crystal; space group; method; remark; result
K2PdAgF6 (potassium palladium silver fluoride); Fm-3m; PBEsol; -; unit cell volume (40 atoms) 630.4 Å³
Ta2N (tantalum nitride); P-31m; rMS-RPBEl; -; "unit cell volume 119.4 Å³; number of atoms in the cell 9"
Pt2NiPdGe2 (platinum nickel palladium germanide); P-4m2; r²SCAN; -; unit cell volume (Z = 1) 87.26 Å³
WMoRu2 intermetallic; P4/mmm; r²SCAN; -; "unit cell volume 58.84 Å³; number of formula units Z 1"
V2Ir3Ag intermetallic; P4/mmm; PET-OMAD-S (machine-learned potential); -; unit-cell volume (6 atoms) 84.25 Å³
RhIn2; Pnma; PBEsol; doubtful: it relaxed to a cell whose proportions differ from the given one's by over 8%; unit-cell volume (Z = 4) 229.2 Å³
Ba2VO(PO4)2; C2/c; r²SCAN+U; -; "conventional cell volume 857.4 Å³; number of atoms in the cell 56"
UFeAs2 (uranium iron arsenide); P4/nmm; r²SCAN; -; "unit cell volume (Z = 2) 150.6 Å³; volume per atom 18.83 Å³"